Compound & Space group & Functional & Remark & Result \\
\hline
PdFe & Pm-3m & GGA-PBE & not the ground state & unit-cell volume 28.34 Å³; number of atoms in the cell 2; volume per atom 14.17 Å³ \\
antiferroelectric potassium cyanide & - & LAK & - & unit-cell volume 130.4 Å³; number of atoms in the cell 6 \\